- SrGa2O4 (strontium gallate) (P21/c), magnesium-for-gallium substitution (Mg_Ga), 4e Wyckoff site, (x, y, z) = (0.3, 0.59, 0.89): r2SCAN with HSE06 band edges (remark: further charges may be stable) zero-phonon line (ZPL) for electron capture at q = 0 3.46 eV, relaxation energy for electron capture in charge state 0 1.67 eV, ⟨ħω⟩ (e⁻ capture, initial q = 0) 48 meV, lower bound on the Huang–Rhys factor S for electron capture in charge state 0 34.7, classical barrier for nonradiative electron capture in the 0 charge state 0.48 eV, peak emission energy E_em for electron capture at charge 0 (if radiative) 1.79 eV